{"formula": "HoPSe4", "sg": "P-1", "xc": "r2SCAN+rVV10", "principal EFG component Vzz at the P site [×10²¹ V/m²]": -1.55, "phosphorus electric field gradient (EFG) asymmetry parameter": 0.42}
{"formula": "YMgZn₂", "sg": "P6₃/mmc", "xc": "r²SCAN", "V/N [Å3/atom]": 20}
{"formula": "Sr₂FeSnO₆", "sg": "Fm3̄m", "xc": "HSE", "max abs(m) in Fe atomic spheres [μ_B]": 3.60}
{"formula": "Fe₂Rh₄Pt₃", "sg": "C2/m", "xc": "PBEsol+DMFT", "remark": "not the ground state", "highest long-lived on-site d-electron moment in the paramagnetic (PM) phase [μ_B]": 2.563, "largest equal-time local magnetic moment of any d shell [μ_B]": 2.821}